formula	space group	case	method	remark	result
trigonal TaWSi2C4	P3m1	-	r²SCAN	-	minimum optical phonon frequency ω_min at the Γ point (imaginary modes negative) 78.25 cm^-1
BeZnS2	Pna21	(100) surface, 6.2 Å film	HSE06	-	avg. NN distance r_NN 2.085 Å; film thickness measured between the outermost atomic centers 4.569 Å; minimum distance between any two atoms 1.973 Å
orthorhombic Ho5Bi3	Pnma	-	r²SCAN+rVV10	-	shortest Ho–Bi bond length 3.06 Å
monoclinic SrTeO3·H2O (100)	P21/c	H-terminated, with O beneath	r²SCAN+rVV10	-	perpendicular relaxation of the outermost hydrogen atoms away from the slab's central plane -0.88 Å
TlVF6	R-3	-	PBEsol	doubtful	formation energy -2.56 eV/atom
rhombohedral CaMgTi2O6	R3	-	r²SCAN	-	powder SHG coefficient 1.50 pm/V; maximum SHG coefficient d for parallel pump and harmonic polarizations 2.79 pm/V; Miller's ratio 0.038 pm/V
orthorhombic SbPSe	Immm	-	r²SCAN	-	minimum optical phonon frequency ω_min at the Γ point (imaginary modes negative) -71.29 cm^-1
triclinic C10H24Mn2O14	P-1	-	r²SCAN+rVV10	-	B_0 26 GPa